Simulation summary

Formula, Space group, Theory, Result
Ca-La-Rh compound Ca3La2Rh2, "C2/m, monoclinic", r2SCAN, ε2 at 3 eV excluding the intraband (Drude) term 11; ε2 at 5 eV excluding the intraband (Drude) term 5.2
Mo-Ni-Ir compound MoNiIr2, "Pmmn, orthorhombic", r2SCAN, ε2 at 0.5 eV excluding the intraband (Drude) term 74; ε2 at 0.75 eV excluding the intraband (Drude) term 56; ε2 at 1 eV excluding the intraband (Drude) term 57; ε2 at 1.25 eV excluding the intraband (Drude) term 42; ε2 at 1.5 eV excluding the intraband (Drude) term 42; ε2 at 2 eV excluding the intraband (Drude) term 42
HfTiAsP, "P-6m2, hexagonal", r2SCAN, ε2 at 3 eV excluding the intraband (Drude) term 12; ε2 at 5 eV excluding the intraband (Drude) term 8.9
Y-Au-Ga compound YAu4Ga, "P2/m, monoclinic", r2SCAN, ε2 at 0.5 eV excluding the intraband (Drude) term 72; ε2 at 0.75 eV excluding the intraband (Drude) term 66; ε2 at 1 eV excluding the intraband (Drude) term 61; ε2 at 1.25 eV excluding the intraband (Drude) term 45; ε2 at 1.5 eV excluding the intraband (Drude) term 28; ε2 at 2 eV excluding the intraband (Drude) term 17
titanium ruthenium carbide (TiRuC), "P-62m, hexagonal", r2SCAN, ε2 at 0.5 eV excluding the intraband (Drude) term 20; ε2 at 0.75 eV excluding the intraband (Drude) term 19; ε2 at 1 eV excluding the intraband (Drude) term 29; ε2 at 1.25 eV excluding the intraband (Drude) term 19; ε2 at 1.5 eV excluding the intraband (Drude) term 21; ε2 at 2 eV excluding the intraband (Drude) term 26
Sc4Ag2InGa, R-3m, r2SCAN, ε2 at 3 eV excluding the intraband (Drude) term 9.8; ε2 at 5 eV excluding the intraband (Drude) term 7.5
Zr-Al-Sn compound Zr6AlSn, "P-6m2, hexagonal", r2SCAN, ε2 at 3 eV excluding the intraband (Drude) term 15; ε2 at 5 eV excluding the intraband (Drude) term 7.4
Y-Sc-Ag compound Y3Sc2Ag3, "Immm, orthorhombic", r2SCAN, ε2 at 3 eV excluding the intraband (Drude) term 6.5; ε2 at 5 eV excluding the intraband (Drude) term 4.7
LaY2Pd4Ga2, C2/m, r2SCAN, ε2 at 3 eV excluding the intraband (Drude) term 8.0; ε2 at 5 eV excluding the intraband (Drude) term 7.5
Ca-Mg-Al compound CaMg7Al5, "Imm2, orthorhombic", r2SCAN, ε2 at 0.5 eV excluding the intraband (Drude) term 154; ε2 at 0.75 eV excluding the intraband (Drude) term 98; ε2 at 1 eV excluding the intraband (Drude) term 71; ε2 at 1.25 eV excluding the intraband (Drude) term 51; ε2 at 1.5 eV excluding the intraband (Drude) term 35; ε2 at 2 eV excluding the intraband (Drude) term 21
Rh2SiSb, "Pmn2_1, orthorhombic", r2SCAN, ε2 at 3 eV excluding the intraband (Drude) term 15; ε2 at 5 eV excluding the intraband (Drude) term 11
TiTaRh6, P4/mmm, r2SCAN, ε2 at 3 eV excluding the intraband (Drude) term 41; ε2 at 5 eV excluding the intraband (Drude) term 8.2
Y-Au-Ga compound Y2AuGa3, "Fmmm, orthorhombic", r2SCAN, ε2 at 3 eV excluding the intraband (Drude) term 11; ε2 at 5 eV excluding the intraband (Drude) term 9.9
magnesium cobalt silicide (MgCo3Si7), "R-3c, rhombohedral", r2SCAN, ε2 at 0.5 eV excluding the intraband (Drude) term 20; ε2 at 0.75 eV excluding the intraband (Drude) term 10; ε2 at 1 eV excluding the intraband (Drude) term 13; ε2 at 1.25 eV excluding the intraband (Drude) term 23; ε2 at 1.5 eV excluding the intraband (Drude) term 22; ε2 at 2 eV excluding the intraband (Drude) term 21
Sr-La-Au compound Sr2LaAu6, "P6/mmm, hexagonal", r2SCAN, ε2 at 0.5 eV excluding the intraband (Drude) term 47; ε2 at 0.75 eV excluding the intraband (Drude) term 22; ε2 at 1 eV excluding the intraband (Drude) term 13; ε2 at 1.25 eV excluding the intraband (Drude) term 13; ε2 at 1.5 eV excluding the intraband (Drude) term 13; ε2 at 2 eV excluding the intraband (Drude) term 11
Cu-Ag-Zn compound Cu5AgZn2, "Amm2, orthorhombic", r2SCAN, ε2 at 3 eV excluding the intraband (Drude) term 5.7; ε2 at 5 eV excluding the intraband (Drude) term 5.3
La-Hf-Rh compound LaHfRh2, "P4/mmm, tetragonal", r2SCAN, ε2 at 0.5 eV excluding the intraband (Drude) term 60; ε2 at 0.75 eV excluding the intraband (Drude) term 36; ε2 at 1 eV excluding the intraband (Drude) term 33; ε2 at 1.25 eV excluding the intraband (Drude) term 31; ε2 at 1.5 eV excluding the intraband (Drude) term 27; ε2 at 2 eV excluding the intraband (Drude) term 17
titanium tungsten germanide (Ti2WGe6), "C222, orthorhombic", r2SCAN, ε2 at 3 eV excluding the intraband (Drude) term 23; ε2 at 5 eV excluding the intraband (Drude) term 18
Nd2AuP2O, "C2/m, monoclinic", r2SCAN, ε2 at 3 eV excluding the intraband (Drude) term 12; ε2 at 5 eV excluding the intraband (Drude) term 9.4
strontium platinum aluminum silicide (SrPt2AlSi), "P4/nmm, tetragonal", r2SCAN, ε2 at 3 eV excluding the intraband (Drude) term 6.3; ε2 at 5 eV excluding the intraband (Drude) term 4.3
magnesium iridium phosphide (Mg3Ir2P2), "Cmcm, orthorhombic", r2SCAN, ε2 at 0.5 eV excluding the intraband (Drude) term 51; ε2 at 0.75 eV excluding the intraband (Drude) term 33; ε2 at 1 eV excluding the intraband (Drude) term 26; ε2 at 1.25 eV excluding the intraband (Drude) term 25; ε2 at 1.5 eV excluding the intraband (Drude) term 20; ε2 at 2 eV excluding the intraband (Drude) term 12
LaZn13, Fm-3c, r2SCAN, ε2 at 3 eV excluding the intraband (Drude) term 19; ε2 at 5 eV excluding the intraband (Drude) term 4.7
Sr-Ca-Rh-In compound SrCaRh2In4, "Amm2, orthorhombic", r2SCAN, ε2 at 3 eV excluding the intraband (Drude) term 11; ε2 at 5 eV excluding the intraband (Drude) term 5.3
Ni-Rh-Au compound Ni2RhAu, "P4/mmm, tetragonal", r2SCAN, ε2 at 0.5 eV excluding the intraband (Drude) term 109; ε2 at 0.75 eV excluding the intraband (Drude) term 78; ε2 at 1 eV excluding the intraband (Drude) term 58; ε2 at 1.25 eV excluding the intraband (Drude) term 43; ε2 at 1.5 eV excluding the intraband (Drude) term 32; ε2 at 2 eV excluding the intraband (Drude) term 22